Simulation summary

At the r2SCAN level, Gd5O4(TeO3)2Br3 (C2/m) shows a Neel temperature of 3.3 K, a mean field temperature of 10 K, a Curie Weiss temperature of -15 K, a magnon bandwidth of 0.78 meV, a fastest magnon speed of 0.13 km/s and a slowest magnon speed of 0.08 km/s.
At the RPBE level, ScNi4Be8 (#139) (compare: mixture) shows a volume in RPBE of 9.96 Å³ per atom and a formation energy in RPBE of -0.333 eV per atom.
At the HSE06 level, PdPt2AsTe (#11) (remark: doubtful: it includes the strain energy of another functional's geometry) shows a formation energy of -0.4 eV per atom.
At the HSE06 with spin-orbit coupling where it matters, at 300 K level, chalcopyrite zinc tin nitride (#122) shows a density-of-states mass of the electrons in HSE06 of 0.11 mₑ.
At the r2SCAN level, BaSi7P10 (#1) shows an electron density of states mass of 0.53 m_e, an effective density of conduction states at 300 K of 9.6e+18 per cm³, a distance to the next conduction band of 0.30 eV, a hole mass of 1.3 m_e, a hole density of states mass of 2.5 m_e and an effective density of valence states at 300 K of 1e+20 per cm³.
At the r²SCAN + SOC level, SrMg2P2 (#164) shows a undoped Seebeck coefficient (900 K) of -378 μV/K.
According to PET-OMAD-S (machine-learned potential), MgIn2P2 (P63/mmc) (remark: without LO-TO splitting) has a highest zone-center phonon of 276 cm⁻¹.
According to r²SCAN with HSE06 band edges, Mg_Al in langasite-type Ca3Al3NbSi2O14 has a unpaired electrons (charge +3) of 0.00, a unpaired electrons (charge 0) of 1 and a unpaired electrons (charge -1) of 0.00.
At the DD-RSH-CAM level, Br on S's site in KPt2S3 (R-3m) shows a transition level above valence band (+1/0) of 1.38 eV, a transition level below conduction band (+1/0) of 1.13 eV, a transition level above valence band (0/-1) of 2.07 eV and a transition level below conduction band (0/-1) of 0.43 eV.
According to r2SCAN, hafnium germanate (HfGeO4) (#65) (-3.6% biaxial strain in the (100) plane) (remark: doubtful: two programs disagree under PBEsol) has a refractive index at 193 nm of 2.532.
According to r2SCAN, YPd4In3 (#123) (remark: metallic, and in good metals electrons carry most of the heat) has a bulk over shear modulus of 3.27, a longitudinal sound speed of 4.19 km/s, a transverse sound speed of 1.95 km/s, a mean sound speed of 2.20 km/s, a Debye temperature of 248 K and a minimum lattice thermal conductivity of 0.65 W/(m K).
At the r2SCAN level, Ni3Rh7 (#2) shows a nearest neighbours (Ni–Rh) of 2.57 Å and a nearest neighbours (Rh–Rh) of 2.59 Å.
According to r2SCAN, K2CuF5 (#123) has an energy above hull of 16 meV/atom, a cohesive energy of 3.69 eV/atom and a density of 3.01 g/cm³.
At the anisotropic Eliashberg theory in r²SCAN level, ScNbGaC (#187) shows a superconducting temperature by anisotropic Eliashberg theory in r2SCAN of 1.9 K.
According to r²SCAN with HSE06 band edges, Sm_Sr in SrSiN2 (#14) (in the growth that favours it most) has a formation energy with Fermi level in mid gap of 0.44 eV.
According to r2SCAN, ordered Mg0.5Cd0.5Te (#38) has a powder d of 16.2 pm/V, a largest d with pump and harmonic polarised alike of 22.8 pm/V and a Miller ratio of 0.135 pm/V.